First-principles data

| Crystal | Symmetry | Theory | Density ρ [g cm⁻³] | Density of states at the Fermi energy [per eV per atom] |
|---|---|---|---|---|
| Ba2Rh3Pd | R-3m | GGA-PBEsol | 9.69 | 1.17 |